First-principles data

Within r2SCAN50, neutral Ga_{Ni} in AgNi2GaF8 in Cmmm, no. 65 (24-atom cell) is found to have a calculated electronic gap between occupied and empty levels of 3.705 eV, a net spin magnetic moment per cell of 5 Bohr magnetons and a maximum site-projected spin moment of 1.869 Bohr magnetons.
Within r2SCAN+D3(BJ)-ATM, neutral Ca_{Sb} in Ca3Bi2Sb in P-31m, no. 162 (36-atom cell) is found to have a calculated electronic gap between occupied and empty levels of 0.000 eV.
Sn3Ge3Si in Cm, no. 8 was studied in LDA, where its calculated electronic gap between occupied and empty levels equals 0.000 eV.